Calculated properties

- CaLa5Zn6 (Cmmm, orthorhombic): r2SCAN meta-GGA ρλ figure of merit along the worst transport axis 19.7 ×10⁻¹⁶ Ω m², degree of transport spin polarisation -9 %
- Ba2Pd3As3 (Immm, orthorhombic): r2SCAN meta-GGA ρλ figure of merit along the worst transport axis 42.0 ×10⁻¹⁶ Ω m²
- CaLa3Ir8 (R3m, rhombohedral): r2SCAN meta-GGA ρλ figure of merit along the worst transport axis 22.5 ×10⁻¹⁶ Ω m²
- NbV3C2 (Imma, orthorhombic): r2SCAN meta-GGA ρλ figure of merit along the worst transport axis 12.3 ×10⁻¹⁶ Ω m²
- AlSnSe2 (I4/mcm, tetragonal): r2SCAN+rVV10 ρλ figure of merit along the worst transport axis 44.3 ×10⁻¹⁶ Ω m²
- D019 ZrNi3 (P63/mmc): r2SCAN meta-GGA ρλ figure of merit along the worst transport axis 49.2 ×10⁻¹⁶ Ω m²
- Ta4RhC2 (Cmcm, orthorhombic): r2SCAN meta-GGA ρλ figure of merit along the worst transport axis 25.9 ×10⁻¹⁶ Ω m²
- Pt5Cu2Ge (Pbam, orthorhombic): r2SCAN meta-GGA ρλ figure of merit along the worst transport axis 13.4 ×10⁻¹⁶ Ω m²
- InBi4 (C2/m, monoclinic): r2SCAN+rVV10 ρλ figure of merit along the worst transport axis 26.3 ×10⁻¹⁶ Ω m²
- EuCdSn (P63mc, hexagonal): r2SCAN meta-GGA ρλ figure of merit along the worst transport axis 169 ×10⁻¹⁶ Ω m², degree of transport spin polarisation 56 %
- Mg4AgAl (I422, tetragonal): r2SCAN meta-GGA ρλ figure of merit along the worst transport axis 13.8 ×10⁻¹⁶ Ω m²
- LaAu6In (Pmm2): r2SCAN meta-GGA ρλ figure of merit along the worst transport axis 20.4 ×10⁻¹⁶ Ω m²
- YPd6Si4 (P-6m2): r2SCAN meta-GGA ρλ figure of merit along the worst transport axis 26.3 ×10⁻¹⁶ Ω m²
- MoFeGa (P-62m, hexagonal): r2SCAN meta-GGA ρλ figure of merit along the worst transport axis 33.1 ×10⁻¹⁶ Ω m²
- Sc3Pt2Zn9 (Immm, orthorhombic): r2SCAN meta-GGA ρλ figure of merit along the worst transport axis 31.2 ×10⁻¹⁶ Ω m²
- BaSrRh2Si2 (P4mm): r2SCAN+rVV10 ρλ figure of merit along the worst transport axis 30.4 ×10⁻¹⁶ Ω m²
- PrCr2Si2C (P4/mmm): r2SCAN meta-GGA ρλ figure of merit along the worst transport axis 40.0 ×10⁻¹⁶ Ω m²
- Ba2Sn3Bi4 (P-1): r2SCAN+rVV10 ρλ figure of merit along the worst transport axis 40.1 ×10⁻¹⁶ Ω m²
- La4NiSn3 (Pmm2, orthorhombic): r2SCAN meta-GGA ρλ figure of merit along the worst transport axis 65.4 ×10⁻¹⁶ Ω m², degree of transport spin polarisation 12 %
- Bi2Sn3Te6 (R3m): r2SCAN+rVV10 ρλ figure of merit along the worst transport axis 493 ×10⁻¹⁶ Ω m²
- Ag4Au8Ga (Pmm2, orthorhombic): r2SCAN meta-GGA ρλ figure of merit along the worst transport axis 20.2 ×10⁻¹⁶ Ω m²
- Y6TeSe3S2 (C2/m, monoclinic): r2SCAN meta-GGA ρλ figure of merit along the worst transport axis 30.0 ×10⁻¹⁶ Ω m²
- TbV4Fe8 (I4/mmm): r2SCAN meta-GGA ρλ figure of merit along the worst transport axis 25.2 ×10⁻¹⁶ Ω m², degree of transport spin polarisation 58 %
- Pd8InSe2 (Cm): r2SCAN meta-GGA ρλ figure of merit along the worst transport axis 25.5 ×10⁻¹⁶ Ω m²